{"compound": "C15 Mo2Zr", "method": "r²SCAN", "total spin moment [μB/formula unit]": 0.00}
{"compound": "CsMgBi", "space_group": "P63/mmc", "method": "PBE", "net magnetic moment [μB per formula unit]": 0.00}
{"compound": "CdF6Pb2", "space_group": "No. 189", "method": "optB86b-vdW", "total magnetic moment [μB/formula unit]": 0.00}
{"compound": "CsK2AlO3", "space_group": "C2/m", "method": "r²SCAN", "net moment [μB/formula unit]": 0.00}
{"compound": "Cs2NaFeCl6 double perovskite", "space_group": "Fm-3m", "method": "PBE", "total magnetic moment [μB per formula unit]": 0.00}
{"compound": "AsCd2F2SbSr2", "space_group": "No. 99", "method": "r2SCAN+rVV10", "magnetic moment per formula unit [μB]": 0.00}
{"compound": "NiAs-type IrSb", "method": "r2SCAN+rVV10", "net magnetisation per formula unit [μ_B]": 0.00}
{"compound": "AgAsBa2Te", "space_group": "No. 194", "method": "r2SCAN+rVV10", "net magnetic moment [μB per formula unit]": 0.00}
{"compound": "Be8BiGe8P15", "space_group": "No. 1", "method": "r²SCAN", "magnetic moment [μB per formula unit]": 0.00}
{"compound": "FeNi2O6Sb", "space_group": "No. 146", "method": "r2SCAN+U", "magnetic moment [μB/formula unit]": 0.00}
{"compound": "Al2CaPt3", "space_group": "No. 191", "method": "r²SCAN", "net magnetic moment [μB per formula unit]": 0.00}
{"compound": "Cu7Be", "space_group": "P4/mmm", "method": "r²SCAN", "total magnetic moment [μB/formula unit]": 0.00}
{"compound": "CoPd7", "space_group": "I4/mmm", "method": "r²SCAN", "magnetic moment [μB per formula unit]": 4.4}
{"compound": "O6OsSr2Zr", "space_group": "No. 123", "method": "PBE", "net magnetisation per formula unit [μ_B]": 0.37}
{"compound": "Ba2MnO6Rh", "space_group": "No. 225", "method": "r2SCAN+U", "magnetic moment [μB per formula unit]": 5.77}
{"compound": "Co5Hf4Zn", "space_group": "No. 123", "method": "r²SCAN", "magnetic moment [μB per formula unit]": 2.85}
{"compound": "Cl6MnNb", "space_group": "No. 162", "method": "PBE", "remark": "another spin order may be lower", "total spin moment [μB/formula unit]": 4.00}
{"compound": "La2LiO6Os", "space_group": "No. 14", "method": "BEEF-vdW", "remark": "other calculations of this phase find no net moment", "total magnetic moment [μB/formula unit]": 3.0}
{"compound": "GeSb2Se4", "space_group": "No. 160", "method": "r2SCAN+rVV10", "magnetic moment [μB per formula unit]": 0.00}
{"compound": "Hf6Mo2Re6W3Zn", "space_group": "No. 5", "method": "r²SCAN", "net magnetic moment [μB/formula unit]": 0.00}
{"compound": "EuGeS4Zn", "space_group": "No. 70", "method": "r2SCANh", "total magnetic moment [μB per formula unit]": 3.5}
{"compound": "TmTa2Ru4Ga", "space_group": "P4/mmm", "method": "r²SCAN", "remark": "4f moments left out", "total spin moment [μB per formula unit]": 0.00}
{"compound": "IrMn6Ni", "space_group": "No. 123", "method": "PBEsol", "remark": "doubtful; another spin order may be lower", "net moment per formula unit [μB]": 0.58}
{"compound": "AlFO4S", "space_group": "No. 15", "method": "HSE06", "magnetic moment per formula unit [μB]": 0.00}
{"compound": "FeSiTa", "space_group": "No. 62", "method": "r²SCAN", "net magnetic moment [μB per formula unit]": 0.00}
{"compound": "Fe15P64Ti", "space_group": "No. 5", "method": "r²SCAN", "total spin moment [μB/formula unit]": 0.00}
{"compound": "iron monoaluminide (FeAl)", "space_group": "No. 62", "method": "r²SCAN", "remark": "another spin order may be lower", "net magnetic moment [μB per formula unit]": 2.31}
{"compound": "CrPt2Ni2", "space_group": "C2/m", "method": "PBEsol+SOC", "remark": "not the ground state", "magnetic moment [μB/formula unit]": 1.07}
{"compound": "gamma′-trinickel aluminide", "method": "AM05", "remark": "doubtful: the smearing may have much effect on the result", "magnetic moment per formula unit [μB]": 0.00}
{"compound": "Fe2O7Si2", "space_group": "No. 12", "method": "r2SCAN+U", "magnetic moment per formula unit [μB]": 0.00}
{"compound": "mu-Fe7Ta6", "method": "PBEsol", "remark": "other calculations of this phase find no net moment", "total magnetic moment per formula unit [μB]": 7.98}
{"compound": "Ba3FH2Lu3O6", "space_group": "No. 5", "method": "r²SCAN", "total spin moment per formula unit [μB]": 0.00}